compound	space group	method	result	experiment
Cs2SiF6	Fm-3m	DFT (r2SCAN)	optical permittivity ε_opt 1.97; ε0 − ε∞ 2.91; refractive index 1.40; refractive index anisotropy (Δn) 0.000; reflectance in the transparent region below the gap 0.028; high-frequency polarizability α∞ 10.2 Å³ per formula unit	refractive index 1.391 (cubic, at 589 nm)
Cu₃WSe₅	P6₃/mmc	r2SCAN+rVV10	volume 23 Å³/atom	-
Sr₄AmTi₅O₁₅	C2/m	r2SCAN+U	N_4d(EF) of Sr in states/(eV·Sr atom) 0.015; N_6d(EF) of Am in states/(eV·Am atom) 0.025; N_5f(EF) of Am in states/(eV·Am atom) 2.13; N_3d(EF) of Ti in states/(eV·Ti atom) 0.39; N_2p(EF) of O in states/(eV·O atom) 0.012	-
Hf₂ZrN₂	R3̄m	Ziman's formula (on r2SCAN's electron-phonon coupling, with PBEsol's spin-orbit correction)	temperature coefficient of the phonon-limited resistivity at 300 K (r2SCAN, with any spin-orbit correction) 0.421 % per K	-